DFT results

r²SCAN+U shifted to the HSE06 gap run on Am2MgO6V (C2/m) finished: n(589 nm) nearly ⊥ ab = 2.55, RI at 589 nm (along b) = 2.70, real part of the refractive index at 589 nm with the electric field 8° off the a axis = 2.94
DFT (r2SCAN) run on AlCaMg11 (C2/m) finished: ε_2^inter(0.5 eV) = 152, ε_2^inter(0.75 eV) = 87, ε_2^inter(1 eV) = 64, ε_2^inter(1.25 eV) = 50, ε_2^inter(1.5 eV) = 34, ε_2^inter(2 eV) = 14